DFT results

Ga in place of Ge at the interface of GeO2 on Ge(001), 1.55×10¹⁴ per cm² / r2SCAN (remark: includes band bending; an idealized interface; this method failed its lab check) / ΔV_dopant (electron energy, GeO2 − Ge): 0.61 eV